TaWNb2 (Fm-3m) by DFT-PBE → electronic DOS in a window of about ±0.2 eV centered on the Fermi energy 1.002 states/eV per atom, mean Fermi speed 6.422 10⁵ m/s